Compound	Symmetry	System	Theory	Result
Ba$_4$Bi$_3$ScO$_{12}$	Im$\bar{3}$m, cubic	-	r²SCAN	absorption cross section per particle volume (C$_{abs}$/V) for a small sphere immersed in water, 400 to 700 nm 9.8 μm²/μm³; absorption cross section per particle volume (C$_{abs}$/V) for a small sphere immersed in water, 700 to 1350 nm 3.2 μm²/μm³
HfZrSnS$_6$	R3, rhombohedral	-	SevenNet-l3i5+D3(BJ) (machine-learned potential)	c$_{44}$ 14.61 GPa; ν (Hill average) 0.259
B2 ScAg	Pm$\bar{3}$m, cubic	-	r²SCAN	wavenumber shift per unit pressure of the highest-lying mode 3.9 cm-1/GPa; mode Grüneisen parameter γ(ω$_{max}$) 2.10; lowest mode Grüneisen parameter γ$_i$, excluding modes below 50 cm-1 2.1; bulk modulus 89 GPa
CsCaUI$_6$	P$\bar{3}$1c, trigonal	-	r2SCAN+U	energy above the hull (EAH) 15 meV per atom; ρ 4.00 g/cc
MnInO$_3$ (indium manganite)	P6$_3$/mmc, hexagonal	-	r2SCAN+U	electric field gradient V$_{zz}$ at Mn 6.34 ×10²¹ V/m²; quadrupole asymmetry parameter for manganese 0.04; modulus of the manganese nuclear quadrupole coupling e²Qq/h 50.6 MHz; highest pure quadrupole resonance frequency of manganese 15.2 MHz; electric field gradient V$_{zz}$ at In 10.2 ×10²¹ V/m²; quadrupole asymmetry parameter for indium 0.06
NbVMoRu	F$\bar{4}$3m, cubic	-	r²SCAN	K$_0$ 246 GPa
MoNiRu$_2$	P4/mmm, tetragonal	-	r²SCAN	imaginary dielectric function ε$_2$ (interband only) at 0.5 eV 52; imaginary dielectric function ε$_2$ (interband only) at 0.75 eV 92; imaginary dielectric function ε$_2$ (interband only) at 1 eV 92; imaginary dielectric function ε$_2$ (interband only) at 1.25 eV 72; imaginary dielectric function ε$_2$ (interband only) at 1.5 eV 65; imaginary dielectric function ε$_2$ (interband only) at 2 eV 53
SnGeO$_3$	R$\bar{3}$, rhombohedral	-	AMSET without the carriers' screening of phonons (r2SCAN's bands fitted to HSE06's, with spin-orbit coupling)	electron mobility at 900 K (AMSET) 3 cm²/(V s); peak n-type thermoelectric power factor S²σ at 900 K from AMSET 8.1 μW/(cm K²); Seebeck coefficient calculated with AMSET at 900 K and an electron concentration of 10¹⁹ cm⁻³ -520 μV/K; zT_max (n-type, 900 K, assumed κ$_{lat}$) 0.54; electron mobility μ$_e$ at 900 K along the second-highest-mobility axis (AMSET) 4 cm²/(V s); 1/τ$_{POP}$ (electrons, pure crystal, 900 K) 473.4 per ps
Sr$_2$Ni$_3$CuSn$_4$	P$\bar{4}$m2, tetragonal	-	r²SCAN	imaginary dielectric function ε$_2$ (interband only) at 3 eV 8.0; imaginary dielectric function ε$_2$ (interband only) at 5 eV 6.1
Ba$_2$Zn	I4/mmm, tetragonal	(101) face, outermost layer Ba, subsurface Zn	r2SCAN+rVV10	WF 2.30 eV
silver oxide (110)/rhombohedral barium titanate (11$\bar{2}$0) heterojunction	-	-	r2SCAN+rVV10 with HSE06 band edges	valence-band edge of Ag$_2$O above that of BaTiO$_3$ 1.59 eV; conduction-band edge of Ag$_2$O above that of BaTiO$_3$ -1.05 eV
SnP$_2$S$_6$	R3, rhombohedral	-	r2SCAN + spin-orbit coupling	intrinsic carrier concentration at 900 K 2.1e+16 per cm³